Calculated properties

Ca2Cu5Al12 (R-3m) / DFT-r2SCAN / width of hyperbolic range: 0.00 eV / mean interband ε2 from 800 to 2500 nm: 65
monoclinic Ag1 Ga1 Sn1 (Cm, No. 8) / DFT-r2SCAN / width of hyperbolic range: 0.00 eV / mean interband ε2 from 800 to 2500 nm: 73
hexagonal Cu1 Hf3 Pt2 Zn3 (P-62m, No. 189) / DFT-r2SCAN / width of hyperbolic range: 0.00 eV / mean interband ε2 from 800 to 2500 nm: 31
URu2Rh (P4/mmm) / DFT-r2SCAN / width of hyperbolic range: 0.00 eV / mean interband ε2 from 800 to 2500 nm: 51
orthorhombic Au3 Sn1 Sr2 (Imm2, No. 44) / DFT-r2SCAN / width of hyperbolic range: 0.00 eV / mean interband ε2 from 800 to 2500 nm: 30
monoclinic Ta6 Ti1 W2 (C2/m, No. 12) / DFT-r2SCAN / width of hyperbolic range: 0.00 eV / mean interband ε2 from 800 to 2500 nm: 43
Sc3Ag2In (P4/mmm) / DFT-r2SCAN / width of hyperbolic range: 0.00 eV / mean interband ε2 from 800 to 2500 nm: 21
tetragonal La1 Pd2 Zn4 (P42/mnm, No. 136) / DFT-r2SCAN / width of hyperbolic range: 0.00 eV / mean interband ε2 from 800 to 2500 nm: 35